1. MgNi4In in F-43m: r²SCAN electronic density of states at the Fermi level N(E$_F$) 0.89 per eV per atom
2. LiAc$_3$Fe$_2$O$_9$ in P$\bar{3}$m1: r²SCAN+U electronic density of states at the Fermi level N(E$_F$) 0.084 per eV per atom
3. MgCuSi in Imm2: r²SCAN electronic density of states at the Fermi level N(E$_F$) 0.21 per eV per atom
4. Ta2Be3Al in P63/mmc: r²SCAN electronic density of states at the Fermi level N(E$_F$) 0.53 per eV per atom